Simulation summary

| formula | space group | functional | direct absorption onset at α = 1 μm⁻¹ [eV] | calculated excess of the optical onset over the energy gap [eV] | direct absorption onset at α = 10 μm⁻¹ [eV] | optical absorption coefficient for vertical transitions at a wavelength of 589 nm [per μm] | limiting efficiency of a 0.5-micrometre-thick solar cell based on the direct absorption spectrum [%] |
|---|---|---|---|---|---|---|---|
| orthorhombic Ba₂HfO₄ | Pbam, #55 | r2SCAN shifted to the HSE06 gap | 4.78 | 0.37 | 5.73 | 0.00 | 0.0 |